| Crystal | Space group | Theory | Result |
|---|---|---|---|
| NaPb | R-3m | optB88-vdW | conventional cell volume (hexagonal axes) 182.6 Å³; number of formula units Z 3 |
| Tl3NpBr6 | P21/c | r2SCAN+U | conventional cell volume (20 atoms) 747.8 Å³ |
| SrCa2MgO4 | Cmmm | rigid-ion Morse (force field) | unit cell volume (Z = 2) 213.1 Å³ |
| In2NAs | P-4m2 | SCAN | unit cell volume (4 atoms) 84.76 Å³; volume per atom 21.19 Å³ |
| AgGaSe2 | P-4m2 | PET-OMAD-S (machine-learned potential) | unit cell volume (Z = 1) 97.32 Å³ |
| Mg2Cd | Cmcm | PET-OMAD-S (machine-learned potential) | volume of the unit cell 250.6 Å³; number of formula units Z 4 |
| Na2Li4Ti4Te9 | P3m1 | r2SCAN | cell volume 478.8 Å³; number of atoms in the cell 19; volume per atom 25.20 Å³ |
| IrPt2AgO6 | R3 | r2SCAN | unit cell volume (hexagonal axes) 353.0 Å³; number of formula units Z 3 |
| ZrNbO4 | P-1 | r2SCAN | unit cell volume (12 atoms) 137.3 Å³ |
| BaCaHfSnO6 | I-4 | PBE | cell volume (20 atoms) 277.9 Å³; volume per atom 13.89 Å³ |
| MnMoF6 | R-3 | r2SCAN | unit cell volume (hexagonal axes, 24 atoms) 337.0 Å³; volume per atom 14.04 Å³ |
| Zn3In3Si2TaO14 | P321 | PBEsol | volume of the unit cell (Z = 1) 280.5 Å³ |